Simulation summary

Calculations on Ag on K's site in β-K2CO3 in C2/c (site 4e at 0 0.33 0.25) with r2SCAN with HSE06 band edges yield an emission width at 300 K (hole capture at charge -2) of 0.62 eV. With HSE06, we obtain for Ga on S's site in chalcopyrite AgGaS2 in I-42d (remark: further charges may be stable) an emission width at 300 K (hole capture at charge 0) of 0.33 eV. Calculations on interstitial Be (Beᵢ) in wurtzite beryllium monoxide in P6₃mc, no. 186 with HSE06 (remark: further charges may be stable) yield an emission width at 300 K (hole capture at charge +1) of 1.15 eV. With r2SCAN+rVV10 with HSE06 band edges, we obtain for Te-site Co (Co(Te)) in Bi₂WO₄(TeO₃)₂ in C2/c, no. 15 (remark: further charges may be stable) an emission width at 300 K (hole capture at charge -2) of 0.57 eV. Calculations on an O monovacancy (V(O)) in GaGeO₃ in P-31m, no. 162 with r2SCAN with HSE06 band edges yield an emission width at 300 K (electron capture at charge +1) of 0.63 eV.